Computed values

Within mBEEF, Ta2NiPtSi2 [P-4m2] (remark: doubtful: the cell and its end members may not have kept one structure) is found to have an energy of mixing from TaPtSi and TaNiSi in the F-43m structure of -15.92 meV/atom.